DFT results

Task: estimate the r2SCAN+D4 result for SbNH3Cl7 in P1.
Answer: magnetic moment 0.00 μB/formula unit

Q: What does DFT-PBEsol give for Sr2VReS6 in Fm-3m?
A: The magnetic moment is 0.13 μB/formula unit.

Task: estimate the mBJ result for NiC₂N₂S₂ in C2/m, #12 (remark: other calculations of this phase find no net moment).
Answer: magnetic moment 2.00 μB/formula unit

Q: What does DFT (LDA) give for GdIr₃ in Pm3̄m, #221 (remark: other calculations of this phase find no net moment)?
A: The magnetic moment is 7.02 μB per formula unit.